{"compound": "AlN5Ti4", "space_group": "I4/mmm, #139", "method": "r2SCAN meta-GGA", "total magnetization [μB per formula unit]": 0.00}
{"compound": "full-Heusler Co2GeTi", "method": "MS2", "total magnetization [μB per formula unit]": 2.0}
{"compound": "Ag6CrO5", "space_group": "Cmcm, #63", "method": "PBE+U", "remark": "another spin order may be lower", "total magnetization [μB per formula unit]": 1.88}
{"compound": "Tm3Y13O24", "space_group": "P1", "method": "r2SCAN meta-GGA", "remark": "4f moments left out", "total magnetization [μB per formula unit]": 0.00}